DFT results

When RbPb4Bi3 [R-3m] is calculated with r²SCAN, the spin polarization of the current (negative for minority spin) is 0.0 %, the minimum plasma frequency over all directions is 0.98 eV, the intraband plasma frequency maximised over crystal directions is 4.16 eV, the ρ × λ is 26.7 10⁻¹⁶ Ω m², the resistivity–mean free path product along the most favorable axis is 18.8 10⁻¹⁶ Ω m² and the resistivity–mean free path product along the least favorable axis is 164.7 10⁻¹⁶ Ω m².
We ran r²SCAN+rVV10 on SrAuSeF [Cmme] and found that its theoretical density is 7.73 g cm⁻³, its ΔE vs. competing phases is -3 meV atom⁻¹ and its crystal binding energy relative to isolated atoms is 4.56 eV per atom.
We ran PBE on Sc2Pd [I4/mcm] and found that its volume is 21 Å^3/atom.
When RuNbN [P4/nmm] is calculated with PET-OMat-S (machine-learned potential), the lowest zone-center optical phonon frequency (negative if imaginary) is -246.9 cm⁻¹.
We ran r²SCAN+rVV10 on Ta3RhH [P42/mmc] and found that its maximum phonon frequency ω_max at the Gamma point (no NAC) is 1806 cm⁻¹, its lowest optical phonon frequency is 73 cm⁻¹ and its frequency of H vibrating in phase with its periodic images is 1473 cm⁻¹.
When As2SeS2 [Pmn21] is calculated with r²SCAN+rVV10, the calculated band gap is 1.1 eV. When As2SeS2 (amorphous) is measured, the optical gap is 2.1 eV.
We ran PBE on MgOsSi [P4/nmm] and found that its theoretical density is 7.88 g cm⁻³, its ΔE vs. competing phases is -16 meV atom⁻¹, its crystal binding energy relative to isolated atoms is 5.10 eV per atom and its D(E_F) is 0.33 per eV per atom.
We ran PBEsol on hexagonal delafossite CuYO2 (remark: doubtful) and found that its linear CTE α_avg (300 K) is 1.173 ×10⁻⁶ K⁻¹, its in-plane (⊥ c) coefficient of linear thermal expansion at 300 K is 2.128 ×10⁻⁶ K⁻¹, its linear thermal expansion coefficient parallel to the c axis at 300 K is -0.737 ×10⁻⁶ K⁻¹ and its Grüneisen constant γ at 300 K is 0.194.